Compound	Symmetry	Case	Functional	Result
R-3m CsICl2(01-12) on Pnnm OsAs2(001)	-	-	r²SCAN+rVV10 with HSE06 band edges	valence band offset of CsICl2 with respect to OsAs2 0.14 eV; conduction band offset of CsICl2 with respect to OsAs2 2.09 eV
Mg5Pt6Zn	Immm, No. 71	-	r2SCAN meta-GGA	average Bader volume of Mg 5.0 Å^3; average Bader volume of Pt 24.4 Å^3; average Bader volume of Zn 10.8 Å^3
Zr6InGa2N3	C2/m, No. 12	-	r2SCAN meta-GGA	lowest Γ-point phonon frequency excluding acoustic modes (imaginary reported as negative) 81.79 cm^-1
Ba3Si4P6	P21/m, No. 11	-	r2SCAN meta-GGA	E above hull 0.0 meV per atom; atomization energy per atom 4.29 eV/atom; density 3.72 g cm⁻³
Ru2Si	Pnma, No. 62	-	r2SCAN meta-GGA	compression modulus 281 GPa
Sn2Te2Se	R-3m, No. 166	-	HSE06 hybrid DFT	theoretical bandgap 0.00 eV
Ba3SrNb2O9	P-3m1	-	B3PW91	theoretical widest gap in the density of states around E_F 4.882 eV; theoretical ε(lowest unoccupied) − ε(highest occupied) 4.882 eV
BiTeS	C2/m, No. 12	(001) in-plane biaxial strain of +2%, no out-of-plane cell relaxation	PET-OMAD-S (machine-learned potential)	energy relative to the unstrained structure 4.442 meV per atom; average in-plane stress (σ_xx + σ_yy)/2 (tensile > 0) 1.121 GPa
cesium tetrabromozincate (Cs2ZnBr4)	P21/m, No. 11	-	HSE06 hybrid DFT	theoretical bandgap 5.02 eV
Sc2BiSe	R-3m, No. 166	-	r2SCAN meta-GGA	occupation n_3d per Sc atom 1.9; occupied Sc 3d band centre relative to E_F -2.72 eV; occupation n_6s per Bi atom 1.7; occupied Bi 6s band centre relative to E_F -11.40 eV; occupation n_6p per Bi atom 4.0; occupied Bi 6p band centre relative to E_F -2.80 eV
TaIr2Ge2	Pnnm, No. 58	-	r2SCAN meta-GGA	ε″ (interband, 3 eV) 21; ε″ (interband, 5 eV) 16
InNbS2	P63/mmc, No. 194	-	r2SCAN meta-GGA	unscreened Drude plasma frequency ħω_p 2.38 eV; smallest eigenvalue of the unscreened plasma frequency tensor 2.01 eV; position of the lowest plasmon resonance 19.18 eV; percentage of solar radiation absorbed by an opaque slab 57 %; visible light transmittance of a 10 nm film 33 %; width of the energy range where the principal components of Re ε differ in sign 0.00 eV
LaRhBi2	I4/mmm, No. 139	-	r²SCAN+rVV10	volume magnetization μ_0M 0.058 T; spin polarisation P(E_F) 12 %
K3TbCl6	P21/c, No. 14	-	r²SCAN+rVV10	electron band mass 14.00 mₑ
MgIrTlH6	P312, No. 149	-	r²SCAN shifted to the HSE06 gap+SOC	theoretical absorption onset energy minus bandgap 1.30 eV; energy at which direct absorption first reaches 10 per micrometre 3.90 eV; direct optical absorption coefficient α at λ = 589 nm 0.00 per μm; ideal solar conversion efficiency of a 0.5 micron thick PV cell without phonon-assisted absorption 1.2 %
MgHf5N6	C2/m, No. 12	-	r2SCAN meta-GGA	CIELAB lightness L* 91; redness (a*) -6; b* coordinate in CIELAB colour space 23; C* (CIELAB color) 23